Crystal, Symmetry, Method, Result
β-tin nitride, "P63/m, no. 176", PET-OMat-S+D3(BJ) (machine-learned potential), volume of the conventional unit cell 235.0 Å³; number of atoms in the cell 14
BeO4SiV, "Cmcm, no. 63", r2SCAN+U, volume of the unit cell (28 atoms) 263.2 Å³
NaO, C2/m, r2SCAN+D4, conventional cell volume 107.3 Å³; number of atoms in the cell 8; volume per atom 13.41 Å³
As2CuGa3Te2, "P-4m2, no. 115", GAM, volume of the conventional unit cell (Z = 1) 219.4 Å³
S4Sr3Zn, "P4/mmm, no. 123", mBEEF, unit cell volume 205.5 Å³; number of formula units Z 1; volume per atom 25.69 Å³
C28H22CuN4O6, "P-1, no. 2", r2SCAN+rVV10, unit cell volume 585.0 Å³; number of atoms in the cell 61
GeMoPt2Si2, "Pmc21, no. 26", r²SCAN, cell volume V (12 atoms) 181.3 Å³
HfIn5Sc4, "P4/mmm, no. 123", r²SCAN, conventional cell volume 220.3 Å³; number of formula units Z 1
MgPd2Zn3, "P6/mmm, no. 191", HISS, volume of the unit cell 97.61 Å³; number of formula units Z 1
CuPt2Sr2, "Immm, no. 71", r²SCAN, unit cell volume 226.7 Å³; number of formula units Z 2
HfPt7Si8, Pm, PBEsol, unit cell volume (16 atoms) 244.6 Å³; volume per atom 15.29 Å³
InPd9Sn2, "P4/mmm, no. 123", PBEsol, unit cell volume (12 atoms) 188.4 Å³; volume per atom 15.70 Å³
Ag2GeNiSe4, "Pmn21, no. 31", SevenNet-0 (machine-learned potential), unit cell volume (Z = 2) 394.5 Å³; volume per atom 24.66 Å³
AcKTe2, "Fd-3m, no. 227", r2SCAN+rVV10, unit cell volume 2593 Å³; number of atoms in the cell 64
In2Pt3ZnZr3, "Amm2, no. 38", r²SCAN, unit cell volume 339.1 Å³; number of formula units Z 2
BYNO (Ba2YNbO6), "P4/mmm, no. 123", PBE, cell volume V 155.9 Å³; number of formula units Z 1